{"formula": "YSc3Al8", "sg": "P3m1", "xc": "r2SCAN meta-GGA", "permittivity at 633 nm (ε1)": 0.33, "permittivity at 633 nm (ε2)": 29}
{"formula": "CaPtAl₂Si", "sg": "I4mm", "xc": "r2SCAN meta-GGA", "permittivity at 633 nm (ε1)": 12, "permittivity at 633 nm (ε2)": 22}
{"formula": "Ba2ZnIn2", "sg": "C2/m", "xc": "r2SCAN meta-GGA", "permittivity at 633 nm (ε1)": 1.8, "permittivity at 633 nm (ε2)": 16}
{"formula": "Mg2Rh5AgB2", "sg": "P4/mbm", "xc": "r2SCAN meta-GGA", "permittivity at 633 nm (ε1)": -3.5, "permittivity at 633 nm (ε2)": 20}
{"formula": "Sc2ZrN3", "sg": "Immm", "xc": "r2SCAN meta-GGA", "permittivity at 633 nm (ε1)": -0.77, "permittivity at 633 nm (ε2)": 0.64}
{"formula": "SrMnGe₃", "sg": "P6₃/mmc", "xc": "r2SCAN meta-GGA", "permittivity at 633 nm (ε1)": 4.7, "permittivity at 633 nm (ε2)": 26}
{"formula": "Ca₂GaGe₂", "sg": "P4/mbm", "xc": "r2SCAN meta-GGA", "permittivity at 633 nm (ε1)": -2.2, "permittivity at 633 nm (ε2)": 18}
{"formula": "LaRh₂In₅", "sg": "Immm", "xc": "r2SCAN meta-GGA", "permittivity at 633 nm (ε1)": -3.4, "permittivity at 633 nm (ε2)": 16}
{"formula": "WMoCr", "sg": "I4mm", "xc": "r2SCAN meta-GGA", "permittivity at 633 nm (ε1)": 5.9, "permittivity at 633 nm (ε2)": 31}
{"formula": "T2-phase Nb₅GeB₂", "xc": "r2SCAN meta-GGA", "permittivity at 633 nm (ε1)": 4.4, "permittivity at 633 nm (ε2)": 22}
{"formula": "LiPd₂Sn₂", "sg": "P-3m1", "xc": "r2SCAN meta-GGA", "permittivity at 633 nm (ε1)": 2.7, "permittivity at 633 nm (ε2)": 20}
{"formula": "BaCaCu₂As₂", "sg": "P-3m1", "xc": "r2SCAN meta-GGA", "permittivity at 633 nm (ε1)": 17, "permittivity at 633 nm (ε2)": 14}
{"formula": "La₂RhZn", "sg": "P2/m", "xc": "r2SCAN meta-GGA", "permittivity at 633 nm (ε1)": 0.95, "permittivity at 633 nm (ε2)": 21}
{"formula": "WMoTeSe₂S", "sg": "P3m1", "xc": "r2SCAN+rVV10", "permittivity at 633 nm (ε1)": 20, "permittivity at 633 nm (ε2)": 7.8}
{"formula": "HfTaMo14", "sg": "Cmmm", "xc": "r2SCAN meta-GGA", "permittivity at 633 nm (ε1)": -1.4, "permittivity at 633 nm (ε2)": 29}
{"formula": "Ag₂GaSn", "sg": "P4/mmm", "xc": "r2SCAN meta-GGA", "permittivity at 633 nm (ε1)": -20, "permittivity at 633 nm (ε2)": 16}
{"formula": "TaZnGa2", "sg": "P4/mmm", "xc": "r2SCAN meta-GGA", "permittivity at 633 nm (ε1)": -4.6, "permittivity at 633 nm (ε2)": 13}
{"formula": "MnRhAl₂", "sg": "P4/mmm", "xc": "r2SCAN meta-GGA", "permittivity at 633 nm (ε1)": -0.71, "permittivity at 633 nm (ε2)": 14}
{"formula": "Hf₃Cu₂Zn₄", "sg": "C2/m", "xc": "r2SCAN meta-GGA", "permittivity at 633 nm (ε1)": -4.9, "permittivity at 633 nm (ε2)": 16}
{"formula": "YRuAl11", "sg": "C2/m", "xc": "r2SCAN meta-GGA", "permittivity at 633 nm (ε1)": -14, "permittivity at 633 nm (ε2)": 30}
{"formula": "AgIn₃Sn", "sg": "Fmmm", "xc": "r2SCAN meta-GGA", "permittivity at 633 nm (ε1)": -35, "permittivity at 633 nm (ε2)": 18}
{"formula": "CaMg₉Au₂", "sg": "I4₁/amd", "xc": "r2SCAN meta-GGA", "permittivity at 633 nm (ε1)": -19, "permittivity at 633 nm (ε2)": 14}
{"formula": "AgAu₂Zn₆", "sg": "C2/m", "xc": "r2SCAN meta-GGA", "permittivity at 633 nm (ε1)": -16, "permittivity at 633 nm (ε2)": 19}
{"formula": "La₂PdAuGe₂", "sg": "P-6m2", "xc": "r2SCAN meta-GGA", "permittivity at 633 nm (ε1)": -3.1, "permittivity at 633 nm (ε2)": 8.5}
{"formula": "Ca₂Zn₃GaAl₄", "sg": "P-4m2", "xc": "r2SCAN meta-GGA", "permittivity at 633 nm (ε1)": 4.2, "permittivity at 633 nm (ε2)": 27}
{"formula": "Nb₂Co₃Zn", "sg": "P6₃/mmc", "xc": "r2SCAN meta-GGA", "permittivity at 633 nm (ε1)": 0.89, "permittivity at 633 nm (ε2)": 32}
{"formula": "MgVPt₂", "sg": "P4/mmm", "xc": "r2SCAN meta-GGA", "permittivity at 633 nm (ε1)": -3.8, "permittivity at 633 nm (ε2)": 25}
{"formula": "Ca₂NiAu₃Al₄", "sg": "P-4m2", "xc": "r2SCAN meta-GGA", "permittivity at 633 nm (ε1)": -8.8, "permittivity at 633 nm (ε2)": 14}
{"formula": "TaNbGe", "sg": "Pnma", "xc": "r2SCAN meta-GGA", "permittivity at 633 nm (ε1)": 3.2, "permittivity at 633 nm (ε2)": 24}
{"formula": "Y₄Mg₃Co", "sg": "P4/mmm", "xc": "r2SCAN meta-GGA", "permittivity at 633 nm (ε1)": -1.6, "permittivity at 633 nm (ε2)": 13}
{"formula": "Nb₂RhAu₂", "sg": "Immm", "xc": "r2SCAN meta-GGA", "permittivity at 633 nm (ε1)": -0.97, "permittivity at 633 nm (ε2)": 21}
{"formula": "Sr2CaPd9", "sg": "R-3m", "xc": "r2SCAN meta-GGA", "permittivity at 633 nm (ε1)": -5.3, "permittivity at 633 nm (ε2)": 19}